crystal  theory  remark  result
Ga7Te10(01-12)/rhombohedral BaTiO3(11-20) heterojunction  r2SCAN+rVV10 with HSE06 band edges  -  valence band step from BaTiO3 to Ga7Te10 2.34 eV; conduction band step from BaTiO3 to Ga7Te10 0.16 eV
Fm-3m SrSe(100) on P4/nmm LaOF(001)  r2SCAN+rVV10 with HSE06 band edges  -  valence band step from LaOF to SrSe 2.01 eV; conduction band step from LaOF to SrSe -1.45 eV
I-42d CuAlTe2(110) on F-43m CdSe(110)  r2SCAN+rVV10 with dielectric-dependent hybrid r2SCAN band edges  -  valence band step from CdSe to CuAlTe2 1.14 eV
Ho2O2Se(01-11)/MgTe2O5(010) heterojunction  r2SCAN+rVV10 with HSE06 band edges  4f levels left out  valence band step from MgTe2O5 to Ho2O2Se 1.21 eV; conduction band step from MgTe2O5 to Ho2O2Se 0.90 eV
RbTbS2(10-14)/Si3Ge(210) [diamond structure (310)] heterojunction  r2SCAN+rVV10 with HSE06 band edges  4f levels left out  valence band step from Si3Ge to RbTbS2 -1.40 eV; conduction band step from Si3Ge to RbTbS2 0.897 eV
AgInSe2(103)/AgInS2(103) heterojunction, lattice match 3  DFT-HSE06  not checked against measurements  valence band step from AgInS2 to AgInSe2 0.34 eV; conduction band step from AgInS2 to AgInSe2 -0.23 eV
rhombohedral BaTiO3(11-20)/La2Zr2O7(110) heterojunction  r2SCAN+rVV10 with HSE06 band edges  -  valence band step from La2Zr2O7 to BaTiO3 -0.11 eV; conduction band step from La2Zr2O7 to BaTiO3 -1.99 eV
F-43m CdS(110) on I-42d CdGeAs2(110)  DFT-HSE06  not checked against measurements  valence band step from CdGeAs2 to CdS -1.40 eV; conduction band step from CdGeAs2 to CdS 0.25 eV
SrO2(001)/PbSe(100) heterojunction  r2SCAN+rVV10 with HSE06 band edges  -  valence band step from PbSe to SrO2 -1.63 eV
GeSb2Te4(0001)/Si(111) heterojunction, lattice match 2  r2SCAN+rVV10 with HSE06 band edges  -  valence band step from Si to GeSb2Te4 0.380 eV; conduction band step from Si to GeSb2Te4 -0.508 eV
Bi2In4S9(001)/GeSe(001) heterojunction  r2SCAN+rVV10 with HSE06 band edges  -  valence band step from GeSe to Bi2In4S9 -1.92 eV
LiI(100)/PbS(100) heterojunction, lattice match 2  r2SCAN+rVV10 with HSE06 band edges  -  valence band step from PbS to LiI -1.58 eV; conduction band step from PbS to LiI 2.94 eV